Simulation summary

We ran r2SCAN+rVV10 on InSb(100) covered by cubic TaN(100) and found that its minimum distance across the interface d_min is 2.92 angstrom and its interface dipole (ID) is -1.09 eV.
When the 193Ir Mössbauer spectrum of Sn2Ir2RhMgY3 in Amm2, no. 38 is calculated with r2SCAN, the Ir isomer shift δ (vs. Ir metal) is 1.30 mm/s.
We ran PBEsol on PbIn2CdO6 in R-3, no. 148 and found that its volume is 14.3 Å3/atom.
When Al6Ni6Ti in Immm, no. 71 is calculated with r2SCAN, the ΔHf is -0.56 eV atom⁻¹.
When holes in ScAl2F9 in P-3m1 is calculated with HSE06+SOC, the thermopower at 600 K for a doping level of 1e+18 cm⁻³ is 858 μV/K, the thermopower at 600 K for a doping level of 1e+19 cm⁻³ is 660 μV/K, the thermopower at 600 K for a doping level of 1e+20 cm⁻³ is 461 μV/K and the thermopower at 600 K for a doping level of 1e+21 cm⁻³ is 262 μV/K.
We ran r2SCAN+rVV10 on Fr4AmO4 in C2/m and found that its magnitude of ms(Am) with SOC is 4.40 Bohr magnetons and its total spin moment M_spin with spin–orbit coupling (SOC) is 4.84 μB per formula unit.
We ran r2SCAN+U+rVV10 on Fe7Sb10O18Br8 in P-1, no. 2 and found that its per-atom electron population of the occupied Fe(3d) states is 6.2, its iron 3d band centre (filled states only, valence band top at zero) is -3.37 eV, its per-atom electron population of the occupied Sb(5s) states is 1.6, its antimony 5s band centre (filled states only, valence band top at zero) is -6.85 eV, its per-atom electron population of the occupied Sb(5p) states is 1.5 and its antimony 5p band centre (filled states only, valence band top at zero) is -4.24 eV.
We ran r2SCAN on ZnNaKO2 in C2/c, no. 15 and found that its C46 is 8.8 GPa.